LaPdCuAs2 (I-4m2) by DFT (r2SCAN) → CIE 1976 lightness 76, CIELAB a* -1, b* 7, metric chroma C*ab 7